First-principles data

r²SCAN gives Mn3Rh4Si [I4/mmm] an ε1 at 633 nm of 0.20 and an imaginary dielectric function ε2(633 nm) of 20.
r2SCAN+rVV10 predicts that Ba3Zn2Sb2As2 [C2/m] has an ε1 at 633 nm of 16 and an imaginary dielectric function ε2(633 nm) of 5.2.
r²SCAN gives intermetallic Fe4NiPt5 [P4/mmm, No. 123] an ε1 at 633 nm of 1.1 and an imaginary dielectric function ε2(633 nm) of 29.
r²SCAN predicts that intermetallic YMg4Rh5 [P4/mmm, No. 123] has an ε1 at 633 nm of -6.3 and an imaginary dielectric function ε2(633 nm) of 13.